DFT results

Task: estimate the DFT-PBEsol result for InPd2Y2 (space group #127).
Answer: unit cell volume (Z = 2) 213.1 Å³

Task: estimate the EAM (force field) result for Ag7Cu3 (space group #123).
Answer: unit cell volume 154.7 Å³ and number of formula units Z 1